compound & space group & system & measured & functional & remark & net magnetization [Bohr magnetons per atom] \\
\hline
RhCo7 & Fm-3m & - & - & LDA & - & 1.47 \\
NiPd3 & I4/mmm & - & - & r2SCAN & - & 0.51 \\
BaAg2CrS4 & I-42m & - & - & r2SCAN & - & 0.00 \\
Co2PdBi & I4/mmm & - & - & r2SCAN+rVV10 & - & 0.93 \\
Ag3B7O13Br & F-43c & - & - & r2SCAN & - & 0.00 \\
Y3ZrO6 & R-3 & - & - & r2SCAN+rVV10 & - & 0.00 \\
CrNbO4 & Pbcn & - & - & r2SCAN+U & - & 0.00 \\
sulvanite Cu3NbS4 & P-43m & - & - & r2SCAN & - & 0.00 \\
Y3ZrO & P4/mmm & - & - & r2SCAN+rVV10 & - & 0.00 \\
Li4CrF7 & F-43m & - & - & r2SCAN+U & - & 0.25 \\
KCuZrF7 & Cmcm & - & - & r2SCAN+U & - & 0.00 \\
Ti2VAl2 & Amm2 & - & - & r2SCAN & - & 0.00 \\
Ni3Pb & Pm-3m & cell parameters taken from Pt3Pb & - & r2SCAN & - & 0.45 \\
BaPtOsO6 & P312 & - & - & r2SCAN & - & 0.22 \\
MgCr2O4 & Fd-3m & - & - & HSE06 & not the ground state & 0.86 \\
L12-ordered Fe3Pt & - & 120° magnetic order & Fe3Pt (Cu3Au type, Pm-3m): saturation moment per atom 2.24 μB (0 K, ordered state) & PBEsol & - & 0.00 \\
MnZn5 & Cmmm & - & - & r2SCAN & - & 0.00 \\
chalcopyrite MnGeP2 & - & - & - & AM05 & in its own antiferromagnetic order & 0.00 \\
HfAu & P4/nmm & - & - & r2SCAN & - & 0.00 \\
MgCrN2 & P63/mmc & - & - & r2SCAN & - & 0.00 \\
UHO & F-43m & - & - & r2SCAN & - & 1.00 \\
PdCrO4 & I41md & - & - & r2SCAN & - & 0.33 \\
BiCuF6 & Fm-3m & - & - & r2SCAN+U & - & 0.00 \\
KLi2CeSb2 & P-3m1 & - & - & r2SCAN+rVV10 & - & 0.00 \\
Na2CrSe3 & C2/m & - & - & r2SCAN & - & 0.34 \\
Fe4Co & Fmmm & - & - & r2SCAN & - & 2.48 \\
BeSc2TiO6 & Pnma & - & - & r2SCAN & - & 0.00 \\
Y2Fe3Ni & R-3m & - & - & r2SCAN & - & 1.05 \\
MgHgUI6 & P312 & - & - & r2SCAN+rVV10 & - & 0.22 \\
CuZnFe4O8 & R3m & - & Cu0.5Zn0.5Fe2O4 (alloy, Fd-3m): saturation moment per atom 0.671 μB & r2SCAN+U & - & 0.79 \\
Zr4ON & I4_1md & - & - & r2SCAN & - & 0.00 \\
La6RuBi3Se2 & C2/m & - & - & r2SCAN+rVV10 & the magnetic order is undecided & 0.08 \\